## Na2Ag2TeSe (P4mm)
PBE results
cell volume (6 atoms): 145.9 Å³

## CaBi2TeSe3 (R3m)
r2SCAN+rVV10 results
unit-cell volume (hexagonal axes, 21 atoms): 623.5 Å³

## Zr2CO (Pmma)
SevenNet-0 (machine-learned potential) results
unit-cell volume: 102.8 Å³
number of atoms in the cell: 8

## Ba3Cu2AgO6 (C2/m)
PBEsol results
cell volume: 366.0 Å³
number of atoms in the cell: 24

## NaLiGe2 (C2/c)
PBE results
volume of the unit cell: 430.2 Å³
number of formula units Z: 4
volume per atom: 26.89 Å³

## CaAuSi (Imm2)
PBE results
unit-cell volume: 244.8 Å³
number of atoms in the cell: 12

## chair graphane (CH)
r2SCAN+D4 results
unit cell volume: 25.68 Å³
number of formula units Z: 2
volume per atom: 6.420 Å³

## ZrNbTe4 (C2/m)
rev-vdW-DF2 results
cell volume: 334.2 Å³
number of formula units Z: 2

## ZrVW (Imma)
PBE results
unit-cell volume: 211.3 Å³
number of formula units Z: 4

## TiGeO4 (Cmmm)
PET-MAD-S 1.6 (machine-learned potential) results
volume of the conventional unit cell (12 atoms): 118.6 Å³

## NaCuTeSe3 (P21/m)
r2SCAN+rVV10 results
cell volume (Z = 2): 286.1 Å³

## W3VS6Te2 (Imm2)
rVV10 results
volume of the conventional unit cell (Z = 2): 489.4 Å³

## LiCuMgS2 (P3m1)
PBEsol results
volume of the conventional unit cell: 76.15 Å³
number of atoms in the cell: 5

## AlGaO3 (R3c)
PBEsol results
cell volume (hexagonal axes, Z = 6): 273.4 Å³

## GdCoAl4Si2 (P4/mmm)
r2SCAN results
unit cell volume (Z = 1): 133.8 Å³
volume per atom: 16.72 Å³

## Zr2PdSb3 (P-4m2)
r2SCAN results
unit-cell volume: 135.3 Å³
number of formula units Z: 1
volume per atom: 22.54 Å³

## Hf2ZrGeSi2N8 (C2)
PBEsol results
conventional cell volume: 333.0 Å³
number of formula units Z: 2

## C16H14Br2N2 (P21/c)
r2SCAN+rVV10 results
unit cell volume (68 atoms): 707.9 Å³

## LuTaC2 (R-3m)
HSE12 results
unit cell volume (hexagonal axes): 149.8 Å³
number of atoms in the cell: 12

## ZrCuSiAs-type LaZnAsO (P4/nmm)
r2SCAN+rVV10 results
unit cell volume: 149.9 Å³
number of atoms in the cell: 8

## MgHg3S4 (P-4m2)
PBEsol results
remark: doubtful: two programs disagree under PBEsol
cell volume V: 198.3 Å³
number of formula units Z: 1

## TaOBr3 (P42/mnm)
r2SCAN results
unit cell volume: 553.6 Å³
number of atoms in the cell: 20
volume per atom: 27.68 Å³

## ZrTiGe (R3m)
r2SCAN results
conventional cell volume (hexagonal axes, 9 atoms): 182.4 Å³

## PtPb4 (P4/nbm)
PBE results
conventional cell volume (10 atoms): 288.6 Å³

## Hf3WCN3 (P4mm)
PET-OMAD-S (machine-learned potential) results
cell volume: 89.75 Å³
number of formula units Z: 1

## Cu3ICl2 (I-4m2)
r2SCAN+rVV10 results
cell volume V: 256.0 Å³
number of formula units Z: 2

## BaZnP (C2/m)
PET-MAD-S 1.6 (machine-learned potential) results
unit cell volume (12 atoms): 331.9 Å³

## Cd2HgS3 (P-4m2)
r2SCAN results
volume of the conventional unit cell (12 atoms): 307.2 Å³

## BeNa2GeO4 (I-4)
r2SCAN results
unit cell volume (16 atoms): 177.9 Å³
volume per atom: 11.12 Å³

## Ga3As2Sb (I-4m2)
PBEsol results
remark: doubtful
conventional cell volume (12 atoms): 297.7 Å³

## TiZrN2 (P-6m2)
PW91 results
conventional cell volume: 43.84 Å³
number of formula units Z: 1

## PdPt2I6 (P-1)
r2SCAN+rVV10 results
unit cell volume: 291.5 Å³
number of formula units Z: 1
volume per atom: 32.39 Å³